CsB2F7 in Pba2
functional: PBE
magnetic moment: 0.00 μB/formula unit